Computed values

* Cu2CoCl5 (space group #8): r²SCAN+U+rVV10 unscreened plasma frequency 0.44 eV, √⟨v_F²⟩ 2.71 ×10⁵ m/s, interconnect figure of merit ρλ 737 ×10⁻¹⁶ Ω m², minimum plasma energy ħω_p 0.05 eV, ωp,max 0.69 eV, resistivity–mean free path product along the best axis 325 ×10⁻¹⁶ Ω m²
* Sr2RhIr3Ga4 (space group #115): DFT (r2SCAN) unscreened plasma frequency 3.62 eV, √⟨v_F²⟩ 5.21 ×10⁵ m/s, interconnect figure of merit ρλ 20.5 ×10⁻¹⁶ Ω m², minimum plasma energy ħω_p 2.38 eV, ωp,max 4.10 eV, resistivity–mean free path product along the best axis 16.1 ×10⁻¹⁶ Ω m²